DFT results

PBEsol predicts that orthorhombic LiAlO2 (lithium aluminate) (Aem2) has a ΔE vs. I-42d order of 88.76 meV per atom.